Rh4SrBaAs4 in Cmmm, No. 65 by r²SCAN => bulk modulus 82 GPa
TiCa2GeO6 in R3, No. 146 by HSE => calculated least direct gap 5.05 eV, calculated band gap with spin-orbit coupling 5.02 eV, density 4.17 g/cm³, energy above competing phases 88 meV/atom